{"compound": "Cu2PS4", "space_group": "I-4", "method": "r²SCAN", "calculated electronic band gap [eV]": 0.00}
{"compound": "cubic antiperovskite Sr3PN", "method": "r2SCAN+rVV10", "first-neighbor distance r(Sr–N) [Å]": 2.52, "first-neighbor distance r(Sr–P) [Å]": 3.56}
{"compound": "scheelite VErO4", "system": "at a temperature of 300 K", "method": "r²SCAN", "κ_lat (a axis) [W m⁻¹ K⁻¹]": 7.0, "lattice thermal conductivity along the b axis [W m⁻¹ K⁻¹]": 7.0, "c-axis lattice thermal conductivity [W m⁻¹ K⁻¹]": 5.7}
{"compound": "HfWGa", "space_group": "Imma", "method": "PET-MAD-S 1.6 (machine-learned potential)", "mean atomic volume [Å3/atom]": 17.3}
{"compound": "matlockite PbClF", "method": "r²SCAN", "E above hull [meV atom⁻¹]": 0.0, "cohesion energy [eV atom⁻¹]": 3.70, "volumetric mass density [g/cc]": 7.09, "ΔE_f with SOC [eV atom⁻¹]": -1.913, "measured": "density 7.05 g/cm³ (tetragonal, 298 K), formation enthalpy -534.7 kJ/mol (298 K)"}
{"compound": "tetragonal W4Ta5", "space_group": "No. 139", "method": "r²SCAN", "absorption cross section per unit volume of a small sphere in water from 400 to 700 nm [μm²/μm³]": 12, "absorption cross section per unit volume of a small sphere in water from 700 to 1350 nm [μm²/μm³]": 5.2}
{"compound": "tetragonal Mo5Ta", "space_group": "No. 123", "method": "r²SCAN", "tantalum 5d density of states at the Fermi energy per eV per tantalum atom": 0.34, "molybdenum 4d density of states at the Fermi energy per eV per molybdenum atom": 0.45}
{"compound": "orthorhombic WNbTa", "space_group": "No. 42", "method": "r²SCAN", "absorption cross section per unit volume of a small sphere in water from 400 to 700 nm [μm²/μm³]": 13, "absorption cross section per unit volume of a small sphere in water from 700 to 1350 nm [μm²/μm³]": 4.9}
{"compound": "tetragonal Pt6RhW", "space_group": "No. 139", "method": "r²SCAN", "first-neighbor distance r(Rh–Pt) [Å]": 2.70, "first-neighbor distance r(W–Pt) [Å]": 2.70, "nearest-neighbour spacing d(Pt–Pt) [Å]": 2.78}
{"compound": "tetragonal CoBa3N2F", "space_group": "No. 123", "method": "r²SCAN", "Bader volume averaged over Ba sites [Å^3]": 26.3, "Bader volume averaged over Co sites [Å^3]": 19.1, "Bader volume averaged over N sites [Å^3]": 18.2, "Bader volume averaged over F sites [Å^3]": 15.3}
{"compound": "tetragonal CrRaF4", "space_group": "No. 140", "method": "r2SCAN+U", "calculated electronic band gap [eV]": 3.29}
{"compound": "orthorhombic perovskite YLaO3", "method": "r²SCAN", "frequency of the strongest IR mode [cm^-1]": 305, "intensity of the strongest infrared line [km/mol]": 812, "total infrared intensity [km/mol]": 4814, "highest polar LO phonon frequency [cm^-1]": 612}
{"compound": "monoclinic K2H3PO8Se", "space_group": "No. 7", "method": "r2SCAN+SOC", "band gap E_g including spin-orbit coupling (r2SCAN) [eV]": 5.10}
{"compound": "rhombohedral Rh8MgCa3", "space_group": "No. 160", "method": "r²SCAN", "electric field gradient V_zz at Mg [×10²¹ V/m²]": -0.07, "magnesium electric field gradient (EFG) asymmetry parameter": 0.00, "magnitude of the Mg quadrupole coupling constant [MHz]": 0.356, "max. NQR freq. (Mg) [MHz]": 0.107}
{"compound": "monoclinic Ga8Pt3Y3", "space_group": "No. 12", "method": "r²SCAN", "Bader volume averaged over Y sites [Å^3]": 15.2, "Bader volume averaged over Pt sites [Å^3]": 24.7, "Bader volume averaged over Ga sites [Å^3]": 16.6}
{"compound": "tetragonal ordered RbO4I0.5Br0.5", "space_group": "No. 119", "method": "HSEsol", "calculated electronic band gap [eV]": 4.62}